First-principles data

[r2SCAN+rVV10 shifted to the HSE06 gap] C12H11N3O2 (space group P-1, no. 2): calculated E_onset − Eg = 0.02 eV, direct absorption onset at α = 10 μm⁻¹ = 3.79 eV, direct contribution to the absorption coefficient at 589 nm = 0.00 per μm, ideal solar conversion efficiency of a 0.5 micron thick PV cell without phonon-assisted absorption = 0.7 %
[r2SCAN shifted to the HSE06 gap] La2O8RhRu (space group P-1, no. 2): calculated E_onset − Eg = 0.02 eV, direct absorption onset at α = 10 μm⁻¹ = 1.68 eV, direct contribution to the absorption coefficient at 589 nm = 11 per μm, ideal solar conversion efficiency of a 0.5 micron thick PV cell without phonon-assisted absorption = 29.9 %
[r2SCAN+rVV10 shifted to the HSE06 gap] AgBiSSe (space group P6_3mc, no. 186): calculated E_onset − Eg = 0.24 eV, direct absorption onset at α = 10 μm⁻¹ = 1.91 eV, direct contribution to the absorption coefficient at 589 nm = 21 per μm, ideal solar conversion efficiency of a 0.5 micron thick PV cell without phonon-assisted absorption = 24.6 %
[r2SCAN+rVV10 shifted to the HSE06 gap] Ba2Bi2O2S3 (space group C2/m, no. 12): calculated E_onset − Eg = 0.15 eV, direct absorption onset at α = 10 μm⁻¹ = 3.13 eV, direct contribution to the absorption coefficient at 589 nm = 0.00 per μm, ideal solar conversion efficiency of a 0.5 micron thick PV cell without phonon-assisted absorption = 13.5 %
[r2SCAN shifted to the HSE06 gap + SOC] Bi2Se6Tl3Y (space group C2/m, no. 12): calculated E_onset − Eg = 0.47 eV, direct absorption onset at α = 10 μm⁻¹ = 1.61 eV, direct contribution to the absorption coefficient at 589 nm = 36 per μm, ideal solar conversion efficiency of a 0.5 micron thick PV cell without phonon-assisted absorption = 17.3 %
[r2SCAN shifted to the HSE06 gap] AgF8GaHg2 (space group C2/m, no. 12): calculated E_onset − Eg = 0.30 eV, direct absorption onset at α = 10 μm⁻¹ = 5.56 eV, direct contribution to the absorption coefficient at 589 nm = 1.7 per μm, ideal solar conversion efficiency of a 0.5 micron thick PV cell without phonon-assisted absorption = 17.2 %
[r2SCAN shifted to the HSE06 gap] Cl2Cs3F6Re (space group C2/m, no. 12): calculated E_onset − Eg = 0.02 eV, ideal solar conversion efficiency of a 0.5 micron thick PV cell without phonon-assisted absorption = 4.8 %
[r2SCAN shifted to the HSE06 gap] Ag2Cr2S6Si (space group C2/m, no. 12): calculated E_onset − Eg = 0.30 eV, direct absorption onset at α = 10 μm⁻¹ = 2.99 eV, direct contribution to the absorption coefficient at 589 nm = 0.00 per μm, ideal solar conversion efficiency of a 0.5 micron thick PV cell without phonon-assisted absorption = 7.6 %
[r2SCAN+rVV10 shifted to the HSE06 gap] AgGaGeSe4 (space group I-4, no. 82): calculated E_onset − Eg = 0.03 eV, direct absorption onset at α = 10 μm⁻¹ = 2.74 eV, direct contribution to the absorption coefficient at 589 nm = 0.00 per μm, ideal solar conversion efficiency of a 0.5 micron thick PV cell without phonon-assisted absorption = 15.7 %
[r2SCAN shifted to the HSE06 gap + SOC] BiRaTl (space group P3m1, no. 156): calculated E_onset − Eg = 0.09 eV, direct absorption onset at α = 10 μm⁻¹ = 0.52 eV, direct contribution to the absorption coefficient at 589 nm = 49 per μm, ideal solar conversion efficiency of a 0.5 micron thick PV cell without phonon-assisted absorption = 3.9 %
[r2SCAN+rVV10 shifted to the HSE06 gap] CsLiP2S8U (space group R-3c, no. 167): calculated E_onset − Eg = 0.16 eV, direct absorption onset at α = 10 μm⁻¹ = 3.63 eV, direct contribution to the absorption coefficient at 589 nm = 0.00 per μm, ideal solar conversion efficiency of a 0.5 micron thick PV cell without phonon-assisted absorption = 4.9 %
[r2SCAN+U shifted to the HSE06 gap] AgF6Ni (space group R-3, no. 148): calculated E_onset − Eg = 0.01 eV, direct absorption onset at α = 10 μm⁻¹ = 1.14 eV, direct contribution to the absorption coefficient at 589 nm = 16 per μm, ideal solar conversion efficiency of a 0.5 micron thick PV cell without phonon-assisted absorption = 26.7 %